## Ag<sub>3</sub>Ga<sub>2</sub>Al<sub>4</sub> in P-3m1, spin-orbit: if heavy
r2SCAN with the coupling to phonons results
Sommerfeld coefficient γ (r2SCAN, SOC-corrected where applicable): 7.86 mJ/(mol K²)

## Ti<sub>2</sub>V<sub>2</sub>Ni in I4/mmm
r2SCAN + spin-orbit coupling results
local orbital moment on V for spin quantisation along the c axis: -0.008 μ_B
orbital magnetic moment of vanadium with spins along [1 −1 0]: -0.008 μ_B

## CsCeIn<sub>2</sub>I<sub>6</sub> in R3
r2SCAN+U results
magnetic moment at the Ce site: 1.03 μ_B

## CuFO3Sb in No. 2
r2SCAN+U results
total magnetic moment per atom: 0.00 μB/atom